First-principles data

Calculations on AgLaSi (No. 119) with MACE-MPA-0 (machine-learned potential) yield an incompressibility of 73 GPa.